Calculated properties

1. AgMnTlO3 (space group Pnma): PBE+U conventional cell volume 426.2 Å³, number of atoms in the cell 24, volume per atom 17.76 Å³
2. NbPtAg$_4$ (space group P2/m, No. 10): PET-MAD-S 1.6 (machine-learned potential) volume of the unit cell (Z = 1) 102.5 Å³, volume per atom 17.09 Å³
3. BaSnS2 (space group R-3m): LDA unit-cell volume (hexagonal axes, 12 atoms) 326.9 Å³
4. Na2YSe2F (space group Cmmm): r²SCAN volume of the unit cell 288.3 Å³, number of formula units Z 2
5. Sc$_3$BO$_6$ (space group Pnma, No. 62): r2SCAN+rVV10 cell volume (40 atoms) 430.4 Å³, volume per atom 10.76 Å³
6. IrCu3Al6 (space group P3m1): PET-OMat-S (machine-learned potential) unit cell volume (10 atoms) 152.3 Å³
7. Ba$_3$TaTi$_2$O$_9$ (space group P4/mmm, No. 123): SevenNet-l3i5 (machine-learned potential) conventional cell volume 204.0 Å³, number of atoms in the cell 15, volume per atom 13.60 Å³
8. phosphorus oxynitride (space group R32, No. 155): r²SCAN unit-cell volume (hexagonal axes) 381.2 Å³, number of formula units Z 9
9. K$_2$Hg$_3$Sb (space group P$\bar{6}$m2, No. 187): r²SCAN volume of the conventional unit cell 196.9 Å³, number of formula units Z 1, volume per atom 32.81 Å³
10. CuHfN$_2$ (space group P3m1, No. 156): LDA unit cell volume 44.74 Å³, number of formula units Z 1
11. InGa$_4$As$_4$Sb (space group R3m, No. 160): GFN1-xTB (tight binding) unit cell volume (hexagonal axes) 756.9 Å³, number of formula units Z 3
12. CaYAuAg (space group F$\bar{4}$3m, No. 216): GGA-PBEsol unit cell volume (Z = 4) 362.8 Å³
13. potassium tribromide (space group R$\bar{3}$m, No. 166): HSE cell volume V (hexagonal axes) 578.1 Å³, number of formula units Z 3
14. tolbachite (CuCl2) (space group C2/m): r2SCAN+D3(BJ) (remark: doubtful: a missing or small moment may come from starting with too little spin, or none) unit cell volume 124.4 Å³, number of formula units Z 2
15. pyrite-type palladium diarsenide: r²SCAN unit cell volume (12 atoms) 219.2 Å³, volume per atom 18.27 Å³
16. ordered Ba$_{0.5}$Sr$_{0.5}$F$_2$ (space group P4/mmm, No. 123): GGA-PBEsol unit cell volume 106.7 Å³, number of atoms in the cell 6, volume per atom 17.79 Å³
17. tantalum pentoxide (space group Pmmn, No. 59): LDA (remark: doubtful) cell volume 187.8 Å³, number of atoms in the cell 14
18. Cd$_3$MgS$_2$Te$_2$ (space group Pmm2, No. 25): r²SCAN volume of the unit cell 235.1 Å³, number of formula units Z 1, volume per atom 29.38 Å³
19. Heusler Fe2TiSn (space group Fm-3m): GGA-PBE unit-cell volume (16 atoms) 220.2 Å³, volume per atom 13.76 Å³
20. Rb2CoF5 (space group Pmmm): r2SCAN+U unit cell volume (Z = 1) 149.4 Å³
21. Zn$_2$HfSiO$_6$ (space group R3, No. 146): r²SCAN unit cell volume (hexagonal axes, 30 atoms) 298.6 Å³
22. ordered In$_{0.5}$Al$_{0.5}$Sb (space group P$\bar{4}$m2, No. 115): GGA-PBE volume of the conventional unit cell (4 atoms) 132.4 Å³, volume per atom 33.10 Å³
23. SrCaLa$_2$Ag$_2$Te$_6$ (space group Pm, No. 6): TM cell volume 379.3 Å³, number of formula units Z 1
24. EuIr2Si2 (space group I4/mmm): r2SCANh conventional cell volume (10 atoms) 171.3 Å³